| Crystal | Symmetry | Case | Method | Remark | Result |
|---|---|---|---|---|---|
| Mg8CuGa2 | C2/m | - | r2SCAN | - | computed band gap 0.00 eV |
| LiCaMoO4Cl | #11 | - | r2SCAN | - | mean Bader charge (Li) 0.92 e; mean Bader charge (Ca) 1.63 e; mean Bader charge (Mo) 2.74 e; mean Bader charge (O) -1.12 e; mean Bader charge (Cl) -0.83 e |
| CaIrRuGe2 | #119 | keeping the CaCoRuGe2 lattice | HSE06 | - | density of states within about 0.2 eV of the Fermi level 0.373 states/eV per atom |
| Sr2Pd | #139 | - | HSE06 | - | volume 35.6 Å³/atom |
| Na2MgSiTe4 | #121 | keeping the Na2MgSiSe4 lattice | MACE-MPA-0 (machine-learned potential) | without LO-TO splitting | highest zone-center phonon 346 cm-1 |
| Au2InGe | Pmmn | - | r2SCAN | - | nearest neighbours (Au–Ge) 2.67 Å; nearest neighbours (Au–In) 2.85 Å |
| Mn2Co3Ge | #166 | - | r2SCAN | - | volume 12.9 Å³/atom |
| Hg2Be4S3Se3 | P3m1 | - | MACE-MPA-0+D3(BJ) (machine-learned potential) | - | bulk modulus 79 GPa |
| SrY2Zr6N9 | P-3m1 | - | r2SCAN | - | shear modulus 150 GPa; Young's modulus 364 GPa |
| LiSr2Pt4Si3 | #115 | - | r2SCAN | - | resistivity times mean free path along worst axis 26.7 ×10⁻¹⁶ Ω m² |
| LaHfO glass (atomic ratio La:Hf:O = 18.2:18.2:63.6) | - | N_O, mean of the individual site values | HSE06 | this method failed its lab check; a learned potential made the glass | effective correlation energy U (charge 0) -0.01 eV |
| LaRh3B2 | P6/mmm | - | r2SCAN | - | plasma energy (a) 3.4 eV; plasma energy (c) 7.6 eV |
| Tl2ZrS3 | #11 | Vac_Zr⁰, vs. pure elements, 24 atoms/cell | PET-OMat-S (machine-learned potential) | doubtful: it includes the strain energy of another functional's geometry | formation energy 7.24 eV |
| Pt3NiS8 | #166 | +2.4% biaxial strain in (10-10), no Poisson relaxation | HSE06+D3 | - | mean distance to the nearest neighbour 2.313 Å; shortest distance from S to its first shell of neighbours 2.269 Å; longest distance from S to its first shell of neighbours 2.380 Å |
| AgCoO2 | #194 | - | r²SCAN+U | - | formation energy -0.94 eV/atom |
| Na2CuFeF7 | C2/c | - | r²SCAN+U | - | mean Bader charge (Na) 0.92 e; mean Bader charge (Cu) 1.46 e; mean Bader charge (Fe) 2.14 e; mean Bader charge (F) -0.78 e |
| Bi7Ta3O18 | C2/m | - | r²SCAN shifted to the HSE06 gap | - | onset of direct absorption at 1 per μm 4.03 eV; computed onset above band gap 0.49 eV; onset of direct absorption at 10 per μm 4.50 eV; direct absorption at 589 nm 0.00 per μm; efficiency of an ideal solar cell 0.5 μm thick by direct absorption 0.1 % |
| ordered BaMg0.75Cd0.25 | #123 | - | AM05 | - | density of states within about 0.2 eV of the Fermi level 0.811 states/eV per atom |
| Si-Al-La-Mg-O-N glass (cation ratio Si:Al:La:Mg = 66:16:9:9, N/(N+O) = 0.26) | - | - | r²SCAN+rVV10 | a learned potential made the glass | density 3.168 g/cm³; Young's modulus 111.924 GPa; mean coordination of the cations 4.373; mean bond length 1.869 Å; formation energy -2.538 eV/atom |
| Ca(H2PO4)2·H2O(001) surface | #2 | H-terminated, with H and O beneath, from the bulk band edges | r²SCAN+rVV10 | - | surface ionization energy 7.62 eV |
| CsGaHP3O10 | #5 | - | r2SCAN | - | field gradient Vzz (Cs) 8.43 ×10²¹ V/m²; field gradient's asymmetry (Cs) 0.37; quadrupole coupling size (Cs) 0.699 MHz; highest NQR line (Cs) 0.148 MHz; field gradient Vzz (Ga) 2.55 ×10²¹ V/m²; field gradient's asymmetry (Ga) 0.08 |
| Sc6O | P-31m | -1.5% uniaxial strain along [0001] | HSE06 | - | lowest optical phonon at the zone centre (negative if imaginary) 148.6 cm⁻¹ |
| CH2HgN5 | #14 | - | r²SCAN+rVV10 | - | mean Bader charge (Hg) 0.57 e; mean Bader charge (C) 1.60 e; mean Bader charge (N) -0.62 e; mean Bader charge (H) 0.48 e |
| Ba3TmRu2O9 | #194 | - | r2SCAN | - | distance to the next valence band of its spin 0.10 eV |